* Sc4N (scandium nitride) (Cmce, no. 64): r2SCAN meta-GGA cell volume V 395.2 Å³, number of atoms in the cell 20, volume per atom 19.76 Å³